Computed values

Formula & Space group & Method & Remark & Result \\
\hline
Ta$_2$Ru & P$\bar{3}$m1, trigonal & MACE-MPA-0 (machine-learned potential) & - & cell volume V 99.32 Å³; number of atoms in the cell 6 \\
MgCdSn$_2$P$_2$As$_2$ & P1, triclinic & SevenNet-0 (machine-learned potential) & - & cell volume V 217.7 Å³; number of formula units Z 1 \\
TiNb3B8 & P6/mmm & r²SCAN & - & cell volume V 108.7 Å³; number of formula units Z 1 \\
LiAgAuSn & F-43m & r2SCAN+D3(BJ) & - & cell volume V (16 atoms) 281.0 Å³ \\
CdFe$_2$O$_4$ & R3m, rhombohedral & r²SCAN & - & cell volume V (hexagonal axes, Z = 6) 493.5 Å³ \\
TiO$_2$ & P3$_2$21, trigonal & Buckingham (force field) & - & cell volume V (9 atoms) 192.6 Å³ \\
NbWMo$_4$ & Cmmm, orthorhombic & SevenNet-0 (machine-learned potential) & - & cell volume V 196.5 Å³; number of atoms in the cell 12 \\
SrThBr6 & Pmma & r2SCAN+rVV10 & - & cell volume V 476.5 Å³; number of formula units Z 2 \\
LaCu$_2$Si$_2$ & I4/mmm, tetragonal & r²SCAN & - & cell volume V 170.3 Å³; number of formula units Z 2; volume per atom 17.03 Å³ \\
TiGe$_2$O$_6$ & P4$_2$/mnm, tetragonal & r²SCAN & - & cell volume V 175.1 Å³; number of formula units Z 2; volume per atom 9.730 Å³ \\
MgMoN$_2$ & P6$_3$/mmc, hexagonal & MACE-MPA-0 (machine-learned potential) & - & cell volume V (8 atoms) 81.12 Å³ \\
MgZn$_3$Se$_4$ & Pm, monoclinic & PBEsol & - & cell volume V 186.7 Å³; number of formula units Z 1 \\
alpha-AlF3 & R-3c & PET-MAD-S 1.6 (machine-learned potential) & - & cell volume V (hexagonal axes, Z = 6) 257.2 Å³ \\
Zn(OH)F & P63mc & r2SCAN+rVV10 & - & cell volume V (8 atoms) 75.36 Å³; volume per atom 9.420 Å³ \\
cotunnite-type SrH$_2$ & - & MS2 & - & cell volume V 176.6 Å³; number of atoms in the cell 12 \\
NaAcTe$_2$ & R$\bar{3}$m, rhombohedral & PET-OMat-S (machine-learned potential) & - & cell volume V (hexagonal axes) 449.4 Å³; number of atoms in the cell 12; volume per atom 37.45 Å³ \\
PtGe2 & Fm-3m & TM & - & cell volume V (12 atoms) 213.4 Å³; volume per atom 17.78 Å³ \\
Mg$_4$Ti$_2$SiGeN$_8$ & Pm, monoclinic & HSE06 & - & cell volume V 187.1 Å³; number of atoms in the cell 16; volume per atom 11.69 Å³ \\
CrRuRhGa & F$\bar{4}$3m, cubic & r²SCAN & - & cell volume V 213.9 Å³; number of formula units Z 4 \\
Be$_3$Mn$_4$Si$_3$O$_{12}$Se & P$\bar{4}$3n, cubic & HSE06 & not the ground state & cell volume V (Z = 2) 581.6 Å³; volume per atom 12.64 Å³ \\
Mg$_2$TiO$_4$ & P4$_1$22, tetragonal & r2SCANh & - & cell volume V 297.6 Å³; number of formula units Z 4 \\
Pb$_4$HfO$_6$ & R$\bar{3}$c, rhombohedral & PBE & - & cell volume V (hexagonal axes) 1121 Å³; number of formula units Z 6; volume per atom 16.99 Å³ \\
K$_2$AuInI$_6$ & R3, rhombohedral & r2SCAN+rVV10 & - & cell volume V (hexagonal axes, 30 atoms) 1174 Å³ \\
α-GeSe & Pnma & r2SCAN+D4 & - & cell volume V (8 atoms) 192.7 Å³ \\